Simulation summary

We ran r²SCAN on tetragonal Co₄TbB₄ (101) (space group P4₂/nmc, tetragonal) (top layer a half-occupied layer of Tb₂B₂, then Co, Co₂B₃, Co, Co, Co₂B₃, Co, Tb₂B₂ and Co) and found that its work function Φ is 3.42 eV.
When trigonal PdNa₂C₂ (space group P-3m1, trigonal) is calculated with r2SCAN+rVV10, the mean atomic volume is 17.6 Å³/atom.
We ran r2SCAN+rVV10 on tetragonal BiIrBa₂N (space group P4/mmm, tetragonal) and found that its free-carrier plasma energy without interband screening is 4.13 eV, its lowest unscreened intraband plasma energy over electric-field directions is 1.44 eV, its lowest-energy plasmon is 7.79 eV, its fraction of incident sunlight absorbed by an opaque specimen is 51 % and its bandwidth of hyperbolic dispersion is 0.64 eV.
When tetragonal BeCd₃Te₄ (space group I-42m, tetragonal) (300 K) is calculated with r2SCAN+rVV10, the frequency at which the normalised accumulated lattice thermal conductivity for 100 nm crystallites reaches 50% is 36 cm^-1 and the frequency at which the normalised accumulated lattice thermal conductivity for 100 nm crystallites reaches 90% is 90 cm^-1.
We ran r²SCAN on rhombohedral CdCN₂ (space group R-3m, rhombohedral) and found that its frequency of the highest optical mode at Γ in the computed cell is 2074 cm^-1.
We ran HSE06 on TiNi2Ge (space group P63/mmc) (on the lattice of ZrNi2Ge) and found that its density of electronic states g(E) within roughly 0.2 eV on either side of the Fermi level is 0.622 states/eV per atom.
When a Nb atom occupying a Zr lattice site (NbZr) in tetragonal Zr₃GeO₈ (space group I-42m, tetragonal) (Wyckoff position 2a (0, 0, 0)) is calculated with DD-RSH-CAM, the zero-phonon energy for hole capture at a centre of charge 0 is 3.60 eV, the relaxation energy E_rel (hole capture, initial charge 0) is 0.89 eV, the mean phonon energy ħω for hole capture at q = 0 is 76 meV, the lower bound on the electron–phonon coupling strength (Huang–Rhys S) for hole capture at defect charge 0 is 11.6, the classical energy barrier for hole capture by multiphonon emission at charge 0 is 2.08 eV and the free-to-bound emission peak (radiative hole capture, initial q = 0) is 2.71 eV.
When orthorhombic Sb₄Se₃S₃ (space group Pmc2₁, orthorhombic) is calculated with r2SCAN+rVV10, the rms vibrational amplitude of S in the a direction at 298 K is 0.112 Å, the u_rms(S) along b at 298 K is 0.115 Å and the rms vibrational amplitude of sulfur in the c direction at 298 K is 0.127 Å.
When trigonal RuHgRbBr₆ (space group P312, trigonal) is calculated with HSE06, the calculated bandgap is 1.73 eV.
When rock-salt AmS is calculated with r²SCAN, the americium site moment is 6.38 μ_B and the sulfur site moment is -0.07 μ_B.
We ran HSE06 with spin–orbit coupling on negative charge carriers (e⁻) in monoclinic Ta₂SrO₆ (space group C2/m, monoclinic) and found that its Seebeck coefficient S at T = 900 K and doping concentration 1e+18 cm⁻³ is -746 μV/K, its Seebeck coefficient S at T = 900 K and doping concentration 1e+19 cm⁻³ is -548 μV/K, its Seebeck coefficient S at T = 900 K and doping concentration 1e+20 cm⁻³ is -352 μV/K and its Seebeck coefficient S at T = 900 K and doping concentration 1e+21 cm⁻³ is -172 μV/K.
When monoclinic SnN₂I₂ (space group C2/m, monoclinic) is calculated with r2SCAN+rVV10, the electron effective mass m* is 0.43 m₀.
We ran r²SCAN on rhombohedral Zn₂AgFe (space group R-3m, rhombohedral) and found that its lightness in the CIE L*a*b* color space is 84, its a* is -2, its b* coordinate in CIELAB colour space is 10 and its C* is 10.
We ran r²SCAN on orthorhombic PaCr₂IO₈ (space group Cmmm, orthorhombic) and found that its nearest-neighbour Cr–O distance is 1.97 Å, its nearest-neighbour I–O distance is 2.09 Å and its nearest-neighbour Pa–O distance is 2.11 Å.
When SrAg₅(11-21) grown on AlInN₂(010) [wurtzite (10-10)] is calculated with r2SCAN+rVV10, the shortest interatomic distance across the interface is 2.20 Å and the interface dipole (ID) is -0.91 eV.
We ran r²SCAN on a random alloy of CaNiCoGe2 (space group I4/mmm) and found that its heat of formation is -0.47 eV/atom.
We ran r²SCAN on rhombohedral Al₂Ta₂Ti₃ (space group R-3m, rhombohedral) and found that its magnetic moment is 0.00 μ_B/atom.
We ran GGA-PBEsol on VIrGe (space group F-43m) and found that its min. optical phonon freq. at Γ (imag. as negative) is 217.9 cm^-1 and its birefringence (ne − no) is 0.000.
We ran r²SCAN on CaGa2As2 (space group P63/mmc) (at 600 K) and found that its single-grain lattice thermal conductivity κl (a axis, 100 nm grain) is 3.0 W/(m K), its b-axis lattice thermal conductivity of a single 100 nm grain is 3.0 W/(m K) and its κL ∥ c (within one 100 nm grain) is 2.1 W/(m K).
We ran r2SCAN+rVV10 on a-Pb-Ge-Bi-Nb-O (cation ratio Pb:Ge:Bi:Nb = 42:25:21:12) (remark: a learned potential made the glass) and found that its mass density ρm is 7.080 g/cm3, its modulus of elasticity in tension is 39.031 GPa, its mean cation coordination number is 4.842, its average bond distance is 2.205 Å and its ΔEf is -1.707 eV/atom.
When Cu15Zn (space group P4/mmm) is calculated with r²SCAN, the free-carrier plasma energy without interband screening is 8.54 eV, the lowest unscreened intraband plasma energy over electric-field directions is 8.44 eV, the lowest-energy plasmon is 10.44 eV, the −Re(ε)/Im(ε) at a wavelength of 633 nm is 1.6, the fraction of incident sunlight absorbed by an opaque specimen is 18 % and the visible light transmittance of a 10 nm film is 41 %.
We ran r2SCAN+U on maricite-type VMnAgO₄ and found that its elastic constant C44 is 25.9 GPa, its elastic constant C55 is 39.1 GPa and its elastic constant C66 is 33.0 GPa.
We ran optB88-vdW on monoclinic Al₄GeO₈ (space group C2/m, monoclinic) (remark: doubtful: it includes the strain energy of another functional's geometry) and found that its heat of formation is -3.02 eV/atom.
We ran r2SCAN+rVV10 on monoclinic NpSc₂K₂Se₆ (space group C2/m, monoclinic) and found that its electron effective mass m* is 3.90 m₀.
We ran HSE06 on Ba on Hf's site next to Nb on Hf's site in monoclinic HfO2 (space group P21/c) (remark: the host may rearrange around Ba_Hf–Nb_Hf(+2); a lower state of Ba_Hf–Nb_Hf(+2) may be missing) and found that its M_tot (q = +2) is 1 μ_B.
We ran r²SCAN on YPdPb (space group P-62m) and found that its plasma frequency ωp is 3.03 eV, its rms Fermi velocity ⟨v_F²⟩^(1/2) is 5.01 ×10⁵ m/s, its electrical resistivity times electron MFP is 28.6 ×10⁻¹⁶ Ω m², its lowest Drude plasma frequency is 1.74 eV, its largest principal plasma frequency is 4.63 eV and its resistivity × MFP along the best axis is 13.4 ×10⁻¹⁶ Ω m².
When amorphous Zr-doped Ta₂O₅ (16 cation % Zr) is calculated with r2SCAN+rVV10 (remark: a learned potential made the glass), the Cahill–Pohl κ_min at 300 K is 0.78 W/(m K), the high-temperature limit of the Cahill-Pohl minimum thermal conductivity is 0.84 W/(m K), the speed of sound (longitudinal) is 4.10 km/s and the transverse sound speed cT is 2.25 km/s.
We ran r²SCAN on trigonal Al₂CuSiBS₇ (space group P3₁, trigonal) and found that its shear modulus is 28 GPa and its modulus of elasticity in tension is 70 GPa.
We ran r²SCAN on tetragonal Ir₂CoTa (space group P4/mmm, tetragonal) and found that its real part of the dielectric function at 633 nm is 16 and its optical dielectric constant (imaginary part, 633 nm) is 28.
We ran r²SCAN on rhombohedral CuPd₃Mg₄ (space group R-3m, rhombohedral) and found that its K0 is 96 GPa.
We ran r²SCAN on monoclinic Ga₂La₅Ge₅ (space group C2/m, monoclinic) and found that its nearest-neighbour Ga–Ge distance is 2.49 Å, its first-neighbor distance r(Ge–Ge) is 2.82 Å and its nearest-neighbour La–Ge distance is 3.10 Å.
When orthorhombic Zr₂As₂TeSe (space group Imm2, orthorhombic) is calculated with rev-vdW-DF2, the density of electronic states g(E) within roughly 0.4 eV on either side of the Fermi level is 0.215 states/eV per atom.